DFT results

HSE06 hybrid DFT run on Pt2Pd5 (C2/m), (001) surface, 12.2 Å film finished: density of states within about 0.2 eV of the Fermi level = 1.078 states/eV per atom
N12-SX run on Ge3S2Te4 (P3m1), P = 1 GPa finished: density of states within about 0.2 eV of the Fermi level = 0.487 states/eV per atom
r2SCAN meta-GGA run on lanthanum indium germanide (LaIn2Ge2) (P-3m1) finished: density of states within about 0.2 eV of the Fermi level = 0.380 states/eV per atom, Drude plasma energy (mean over directions) = 3.619 eV, Drude plasma energy (in the basal plane) = 4.312 eV, Drude plasma energy (along c) = 1.456 eV, resistivity times mean free path, ρλ (mean over directions) = 24.24 10⁻¹⁶ Ω m², resistivity times mean free path, ρλ (in the basal plane) = 17.65 10⁻¹⁶ Ω m²
r2SCAN+SOC run on SrHg3Ga intermetallic (I4mm), +1.5% uniaxial strain parallel to [100] finished: density of states within about 0.2 eV of the Fermi level = 0.418 states/eV per atom
DFT (PBEsol) run on cesium potassium titanium fluoride (Cs2KTiF6) (Fm-3m), -2.25% biaxial strain in (111), no Poisson relaxation (remark: doubtful: the cells may be in different spin or electronic states, so their differences needn't come from the stated change) finished: density of states within about 0.2 eV of the Fermi level = 0.726 states/eV per atom, energy relative to the unstrained cell = 5.538 meV/atom
r2SCAN+rVV10 run on WMnFeAl intermetallic (F-43m), +2% biaxial strain in (001), no Poisson relaxation finished: density of states within about 0.2 eV of the Fermi level = 0.145 states/eV per atom, energy relative to the unstrained cell = 18.70 meV/atom, mean in-plane stress, positive in tension = 11.72 GPa
DFT-LDA run on iridium nickel oxide (Ir2NiO6) (P42/mnm), (0 0 1)-oriented surface, 18.5 Å thin film finished: density of states within about 0.2 eV of the Fermi level = 0.717 states/eV per atom, spin polarisation near the Fermi level = 0.33 %, largest spin moment on one atom = 1.100 μB
r2SCAN meta-GGA run on CoNiCu4Al4 intermetallic (Cm), +1% uniaxial strain parallel to [001] finished: density of states within about 0.2 eV of the Fermi level = 0.508 states/eV per atom, energy relative to the unstrained cell = 0.539 meV/atom, uniaxial stress, positive in tension = 1.423 GPa
DFT-LDA run on MgScCuZn intermetallic (F-43m) finished: density of states within about 0.2 eV of the Fermi level = 0.518 states/eV per atom, mean Fermi velocity = 5.239 10⁵ m/s
HSE12s+SOC run on LaCu3Al2 (P6/mmm) (remark: doubtful) finished: density of states within about 0.2 eV of the Fermi level = 0.482 states/eV per atom
LAK run on niobium tin selenide (NbSn2Se6) (C2/m), P = 1 GPa finished: density of states within about 0.2 eV of the Fermi level = 0.191 states/eV per atom
MS-B86bl run on Co2NiCu2Al5 intermetallic (Cm) finished: density of states within about 0.2 eV of the Fermi level = 0.516 states/eV per atom
vdW-DF3-opt1 run on GaSTeTl (P3m1), +1% isotropic strain within the (0001) plane finished: density of states within about 0.2 eV of the Fermi level = 0.135 states/eV per atom, energy relative to the unstrained cell = 0.857 meV/atom, mean in-plane stress, positive in tension = 0.599 GPa
DFT-LDA run on VRh2Ga intermetallic (I4/mmm), (1 0 0)-oriented surface, 7.8 Å thin film finished: density of states within about 0.2 eV of the Fermi level = 1.091 states/eV per atom, spin polarisation near the Fermi level = 27.69 %, largest spin moment on one atom = 1.389 μB
WC run on CLaSi2V2 (P4/mmm), +2.4% shear, axes [100] and [001] finished: density of states within about 0.2 eV of the Fermi level = 0.608 states/eV per atom
DFT-LDA run on Cu2InO2ScTe2 (P4mm) finished: density of states within about 0.2 eV of the Fermi level = 0.254 states/eV per atom
HSE06 hybrid DFT run on ordered Ga0.8Al0.2 (C2/m) finished: density of states within about 0.2 eV of the Fermi level = 0.359 states/eV per atom
r2SCAN+rVV10 run on Sn3CuO4 (Amm2) finished: density of states within about 0.2 eV of the Fermi level = 0.219 states/eV per atom
PBEsol+SOC run on calcium iron ruthenium germanide (CaFeRuGe2) (I-4m2) finished: density of states within about 0.2 eV of the Fermi level = 0.720 states/eV per atom, largest spin moment on one atom = 2.085 μB, largest orbital moment on one atom, in size = 0.069 μB
DFT (PBEsol) run on Mg4AuTl intermetallic (I422) finished: density of states within about 0.2 eV of the Fermi level = 0.345 states/eV per atom
MVS run on La2Ni4ZnAl3 intermetallic (P-4m2) finished: density of states within about 0.2 eV of the Fermi level = 0.794 states/eV per atom
DFT (PBEsol) run on Ga3AlN3As (Cm) finished: density of states within about 0.2 eV of the Fermi level = 0.061 states/eV per atom
HSE06 hybrid DFT run on Ti2In5, (100) film, about 10 Å thick, with Zn for the outermost In (remark: doubtful) finished: density of states within about 0.2 eV of the Fermi level = 0.388 states/eV per atom
HSE06 hybrid DFT run on FeIr3 intermetallic (Pm-3m), same cell size and shape as UIr3 finished: density of states within about 0.2 eV of the Fermi level = 0.676 states/eV per atom, spin polarisation near the Fermi level = -32.59 %, shear modulus (Hill average) = 83.82 GPa, Young's modulus (Hill average) = 210.5 GPa, elastic constant C11 = 212.3 GPa, elastic constant C12 = 109.4 GPa
r2SCAN+rVV10 run on Ti2VSn (P4/mmm), on the lattice of Ti2TaSn finished: density of states within about 0.2 eV of the Fermi level = 0.822 states/eV per atom, mean Fermi velocity = 2.997 10⁵ m/s
r2SCAN meta-GGA run on ordered Sn0.5Ge0.25Si0.25 (R-3m), +1.2% isotropic strain within the (11-20) plane finished: density of states within about 0.2 eV of the Fermi level = 0.120 states/eV per atom, mean in-plane stress, positive in tension = 1.297 GPa
HSE12s run on niobium aluminum carbide (Nb5AlC2) (P-6m2) finished: density of states within about 0.2 eV of the Fermi level = 0.498 states/eV per atom
r2SCAN meta-GGA run on LaNiCuGa intermetallic (R3m), +1.5% uniaxial strain parallel to [1-100] finished: density of states within about 0.2 eV of the Fermi level = 0.665 states/eV per atom, mean Fermi velocity = 4.061 10⁵ m/s, energy relative to the unstrained cell = 1.454 meV/atom, uniaxial stress, positive in tension = 1.624 GPa
r2SCAN meta-GGA run on sodium gold manganese telluride (NaAu3MnTe4) (P-43m) (remark: doubtful) finished: density of states within about 0.2 eV of the Fermi level = 0.448 states/eV per atom
r2SCAN meta-GGA run on ZrTi2TaGe2 (P4mm) finished: density of states within about 0.2 eV of the Fermi level = 0.677 states/eV per atom, Drude plasma energy (mean over directions) = 3.726 eV, Drude plasma energy (in the basal plane) = 4.168 eV, Drude plasma energy (along c) = 2.630 eV, resistivity times mean free path, ρλ (mean over directions) = 13.42 10⁻¹⁶ Ω m², resistivity times mean free path, ρλ (in the basal plane) = 10.95 10⁻¹⁶ Ω m²
HSE06 hybrid DFT run on CuBeSe2 (I-42d), +1% uniaxial strain along [110], other dimensions held finished: density of states within about 0.2 eV of the Fermi level = 0.514 states/eV per atom
mBEEF run on Au3Cu (Pm-3m), +2% biaxial strain in the (110) plane (remark: doubtful: the k-mesh, or the interpolation on it, may be too coarse) finished: density of states within about 0.2 eV of the Fermi level = 0.311 states/eV per atom, mean Fermi velocity = 8.510 10⁵ m/s